{"formula": "wurtzite-stannite Cu₂MgS₄Si", "xc": "r2SCAN+rVV10", "flatness of the minimum-surface-energy crystal shape": 1.47, "surface area fraction of the dominant form on the equilibrium crystal shape [%]": 35, "mean specific surface energy of the Wulff polyhedron [J m-2]": 0.565}